Simulation summary

Within r2SCAN+rVV10, Ba$_{2}$SrSiO in P4/mmm is found to have a Ba 5p orbital occupancy per atom of 5.9, a band center ε_5p − E$_{F}$ of occupied Ba states of -13.96 eV, a Si 3p orbital occupancy per atom of 4.2, a band center ε_3p − E$_{F}$ of occupied Si states of -1.13 eV, an O 2p orbital occupancy per atom of 5.3 and a band center ε_2p − E$_{F}$ of occupied O states of -4.26 eV.
Within r2SCAN+U, Y₂CrRuO₇ in Imma is found to have an Y 4d orbital occupancy per atom of 1.1, a band center ε_4d − E$_{F}$ of occupied Y states of -4.30 eV, a Cr 3d orbital occupancy per atom of 4.0, a band center ε_3d − E$_{F}$ of occupied Cr states of -2.50 eV, a Ru 4d orbital occupancy per atom of 5.6 and a band center ε_4d − E$_{F}$ of occupied Ru states of -4.84 eV.
ZrNbSnC in P-3m1 was studied in r2SCAN, where its Zr 4d orbital occupancy per atom equals 3.0, its band center ε_4d − E$_{F}$ of occupied Zr states equals -2.88 eV, its Nb 4d orbital occupancy per atom equals 4.2, its band center ε_4d − E$_{F}$ of occupied Nb states equals -3.11 eV, its Sn 5s orbital occupancy per atom equals 1.4 and its band center ε_5s − E$_{F}$ of occupied Sn states equals -7.79 eV.
Y$_{5}$PS$_{4}$ in I4/m was studied in r2SCAN, where its Y 4d orbital occupancy per atom equals 2.1, its P 3p orbital occupancy per atom equals 3.9, its band center ε_3p − E$_{F}$ of occupied P states equals -3.63 eV, its S 3p orbital occupancy per atom equals 4.7 and its band center ε_3p − E$_{F}$ of occupied S states equals -5.47 eV.
TiMoGa6 in P4/mmm was studied in r2SCAN, where its Ga 4p orbital occupancy per atom equals 2.1 and its band center ε_4p − E$_{F}$ of occupied Ga states equals -4.64 eV.
La$_{2}$Pt$_{3}$AlSn$_{4}$ in P$\bar{4}$m2 was studied in r2SCAN, where its Al 3p orbital occupancy per atom equals 2.1, its band center ε_3p − E$_{F}$ of occupied Al states equals -4.05 eV, its Sn 5s orbital occupancy per atom equals 1.3, its band center ε_5s − E$_{F}$ of occupied Sn states equals -8.11 eV, its Sn 5p orbital occupancy per atom equals 2.7 and its band center ε_5p − E$_{F}$ of occupied Sn states equals -3.52 eV.
Within r2SCAN, KZn(BH₄)Cl₂ in No. 11 is found to have a H 1s orbital occupancy per atom of 1.0, an occupied H 1s band center relative to the valence band maximum of -2.83 eV, a Cl 3p orbital occupancy per atom of 5.7 and an occupied Cl 3p band center relative to the valence band maximum of -1.07 eV.
Within r2SCAN+rVV10, Cs$_{2}$NaInBi$_{2}$ in Ibam is found to have a Cs 5p orbital occupancy per atom of 6.0, an occupied Cs 5p band center relative to the valence band maximum of -9.68 eV, an In 5s orbital occupancy per atom of 1.2, an occupied In 5s band center relative to the valence band maximum of -5.11 eV, an In 5p orbital occupancy per atom of 1.9 and a Bi 6s orbital occupancy per atom of 1.7.
Pb$_{2}$UTeO$_{8}$ in P2$_{1}$/c was studied in r2SCAN, where its U 5f orbital occupancy per atom equals 2.5, its occupied U 5f band center relative to the valence band maximum equals -2.10 eV, its Te 5s orbital occupancy per atom equals 0.7, its occupied Te 5s band center relative to the valence band maximum equals -9.37 eV, its Te 5p orbital occupancy per atom equals 1.2 and its occupied Te 5p band center relative to the valence band maximum equals -5.33 eV.
Cs$_{3}$NpSe$_{4}$ in Cmmm was studied in r2SCAN+rVV10, where its Cs 5p orbital occupancy per atom equals 6.0, its occupied Cs 5p band center relative to the valence band maximum equals -8.32 eV, its Np 6d orbital occupancy per atom equals 2.4, its Np 5f orbital occupancy per atom equals 3.9, its occupied Np 5f band center relative to the valence band maximum equals -1.01 eV and its Se 4p orbital occupancy per atom equals 4.7.
Cs$_{2}$PoO$_{3}$ in P$\bar{3}$ was studied in r2SCAN+rVV10, where its Cs 5p orbital occupancy per atom equals 5.9, its occupied Cs 5p band center relative to the valence band maximum equals -6.69 eV, its Po 6p orbital occupancy per atom equals 2.1, its occupied Po 6p band center relative to the valence band maximum equals -3.00 eV, its O 2p orbital occupancy per atom equals 5.1 and its occupied O 2p band center relative to the valence band maximum equals -1.17 eV.
TlLuS$_{2}$ in P6$_{3}$/mmc was studied in r2SCAN+rVV10, where its Tl 6s orbital occupancy per atom equals 1.9, its occupied Tl 6s band center relative to the valence band maximum equals -4.71 eV, its Tl 6p orbital occupancy per atom equals 0.9, its Lu 5d orbital occupancy per atom equals 1.9, its Lu 4f orbital occupancy per atom equals 14 and its occupied Lu 4f band center relative to the valence band maximum equals -4.51 eV.
Within r2SCAN, HfZrAgAu in P4mm is found to have a Hf 5d orbital occupancy per atom of 3.1, a band center ε_5d − E$_{F}$ of occupied Hf states of -2.07 eV, a Zr 4d orbital occupancy per atom of 3.1, a band center ε_4d − E$_{F}$ of occupied Zr states of -1.63 eV, an Ag 4d orbital occupancy per atom of 9.7 and a band center ε_4d − E$_{F}$ of occupied Ag states of -5.39 eV.
C10H9F3N2O in P21 was studied in r2SCAN+rVV10, where its C 2p orbital occupancy per atom equals 2.6, its occupied C 2p band center relative to the valence band maximum equals -5.29 eV, its H 1s orbital occupancy per atom equals 0.6, its occupied H 1s band center relative to the valence band maximum equals -6.15 eV, its O 2p orbital occupancy per atom equals 4.8 and its occupied O 2p band center relative to the valence band maximum equals -4.60 eV.
Within r2SCAN+rVV10, Sr$_{4}$P$_{3}$ in I$\bar{4}$3d is found to have a P 3p orbital occupancy per atom of 4.8 and a band center ε_3p − E$_{F}$ of occupied P states of -0.87 eV.
La2Mg3Co2Al in Cm was studied in r2SCAN, where its La 5d orbital occupancy per atom equals 2.8, its band center ε_5d − E$_{F}$ of occupied La states equals -1.93 eV, its La 4f orbital occupancy per atom equals 0.3, its band center ε_4f − E$_{F}$ of occupied La states equals -1.28 eV, its Co 3d orbital occupancy per atom equals 8.1 and its band center ε_3d − E$_{F}$ of occupied Co states equals -1.42 eV.
Within r2SCAN, FePd3Al4 in P4/mmm is found to have a Fe 3d orbital occupancy per atom of 7.1, a band center ε_3d − E$_{F}$ of occupied Fe states of -1.69 eV, a Pd 4d orbital occupancy per atom of 9.4, a band center ε_4d − E$_{F}$ of occupied Pd states of -4.14 eV, an Al 3p orbital occupancy per atom of 2.2 and a band center ε_3p − E$_{F}$ of occupied Al states of -4.23 eV.
Within r2SCAN+rVV10, Ba$_{3}$Pd$_{6}$Sb$_{2}$As in P$\bar{3}$m1 is found to have a Ba 5p orbital occupancy per atom of 6.0, a band center ε_5p − E$_{F}$ of occupied Ba states of -13.63 eV, a Pd 4d orbital occupancy per atom of 9.4, a band center ε_4d − E$_{F}$ of occupied Pd states of -2.74 eV, a Sb 5s orbital occupancy per atom of 1.7 and a band center ε_5s − E$_{F}$ of occupied Sb states of -9.20 eV.
Within r2SCAN, Zn$_{3}$Ga$_{2}$Al in P6$_{3}$/mmc is found to have a Zn 3d orbital occupancy per atom of 10, a band center ε_3d − E$_{F}$ of occupied Zn states of -7.86 eV, a Ga 4s orbital occupancy per atom of 1.3, a band center ε_4s − E$_{F}$ of occupied Ga states of -5.95 eV, a Ga 4p orbital occupancy per atom of 2.4 and a band center ε_4p − E$_{F}$ of occupied Ga states of -4.61 eV.
Within r2SCAN+rVV10, K$_{2}$CdZn$_{2}$Te$_{4}$ in C2/m is found to have a Te 5s orbital occupancy per atom of 1.9, an occupied Te 5s band center relative to the valence band maximum of -10.96 eV, a Te 5p orbital occupancy per atom of 5.1 and an occupied Te 5p band center relative to the valence band maximum of -2.27 eV.
Pr$_{2}$InGe$_{2}$ in P4/mbm was studied in r2SCAN, where its Pr 5d orbital occupancy per atom equals 2.2, its band center ε_5d − E$_{F}$ of occupied Pr states equals -2.25 eV, its In 5s orbital occupancy per atom equals 1.2, its band center ε_5s − E$_{F}$ of occupied In states equals -5.37 eV, its In 5p orbital occupancy per atom equals 1.9 and its band center ε_5p − E$_{F}$ of occupied In states equals -2.66 eV.
Ba$_{3}$In$_{4}$Bi$_{2}$ in C2/m was studied in r2SCAN+rVV10, where its Ba 5p orbital occupancy per atom equals 6.0, its band center ε_5p − E$_{F}$ of occupied Ba states equals -14.13 eV, its In 5s orbital occupancy per atom equals 1.3, its band center ε_5s − E$_{F}$ of occupied In states equals -5.55 eV, its In 5p orbital occupancy per atom equals 2.3 and its Bi 6s orbital occupancy per atom equals 1.8.
Within r2SCAN, Cr$_{2}$Zn$_{2}$Al$_{7}$ in C2/m is found to have a Cr 3d orbital occupancy per atom of 5.5, a band center ε_3d − E$_{F}$ of occupied Cr states of -1.97 eV, a Zn 3d orbital occupancy per atom of 9.9, a band center ε_3d − E$_{F}$ of occupied Zn states of -8.12 eV, an Al 3p orbital occupancy per atom of 2.3 and a band center ε_3p − E$_{F}$ of occupied Al states of -4.18 eV.
La$_{2}$PdIn in P4/mmm was studied in r2SCAN, where its La 5d orbital occupancy per atom equals 2.1, its band center ε_5d − E$_{F}$ of occupied La states equals -1.95 eV, its La 4f orbital occupancy per atom equals 0.2, its band center ε_4f − E$_{F}$ of occupied La states equals -1.60 eV, its Pd 4d orbital occupancy per atom equals 9.2 and its band center ε_4d − E$_{F}$ of occupied Pd states equals -3.23 eV.
TaGeSi in P3$_{2}$12 was studied in r2SCAN, where its Si 3p orbital occupancy per atom equals 2.7 and its band center ε_3p − E$_{F}$ of occupied Si states equals -4.49 eV.
C10H10AuN2S8 in P-1 was studied in r2SCAN+rVV10, where its N 2p orbital occupancy per atom equals 3.4, its occupied N 2p band center relative to the valence band maximum equals -4.67 eV, its H 1s orbital occupancy per atom equals 0.7, its occupied H 1s band center relative to the valence band maximum equals -6.15 eV, its Au 5d orbital occupancy per atom equals 9.1 and its occupied Au 5d band center relative to the valence band maximum equals -5.53 eV.
Within r2SCAN, ThP2 in Pnma is found to have a Th 6d orbital occupancy per atom of 2.6, a Th 5f orbital occupancy per atom of 0.6, a band center ε_5f − E$_{F}$ of occupied Th states of -1.73 eV, a P 3p orbital occupancy per atom of 3.5 and a band center ε_3p − E$_{F}$ of occupied P states of -2.56 eV.
Cs$_{2}$KIrCl$_{6}$ in Fm$\bar{3}$m was studied in r2SCAN+rVV10, where its Cl 3p orbital occupancy per atom equals 5.6 and its occupied Cl 3p band center relative to the valence band maximum equals -2.86 eV.
Within r2SCAN, LaAu$_{3}$Al$_{7}$ in R$\bar{3}$c is found to have a La 5d orbital occupancy per atom of 2.5, a band center ε_5d − E$_{F}$ of occupied La states of -2.61 eV, a La 4f orbital occupancy per atom of 0.2, a band center ε_4f − E$_{F}$ of occupied La states of -2.23 eV, an Au 5d orbital occupancy per atom of 9.5 and a band center ε_5d − E$_{F}$ of occupied Au states of -5.97 eV.
Within r2SCAN+rVV10, La4InBiN in Cmcm is found to have an In 5p orbital occupancy per atom of 2.3, a band center ε_5p − E$_{F}$ of occupied In states of -1.15 eV, a Bi 6s orbital occupancy per atom of 1.6, a band center ε_6s − E$_{F}$ of occupied Bi states of -11.01 eV, a Bi 6p orbital occupancy per atom of 3.7 and a band center ε_6p − E$_{F}$ of occupied Bi states of -2.57 eV.
Eu2Ir2O7 in Fd-3m was studied in r2SCAN, where its Eu 5d orbital occupancy per atom equals 1.0, its band center ε_5d − E$_{F}$ of occupied Eu states equals -4.53 eV, its Eu 4f orbital occupancy per atom equals 6.4, its band center ε_4f − E$_{F}$ of occupied Eu states equals -1.17 eV, its Ir 5d orbital occupancy per atom equals 6.7 and its band center ε_5d − E$_{F}$ of occupied Ir states equals -3.49 eV.
Within r2SCAN, HgMnIO$_{6}$ in C2 is found to have an O 2p orbital occupancy per atom of 4.9 and a band center ε_2p − E$_{F}$ of occupied O states of -4.31 eV.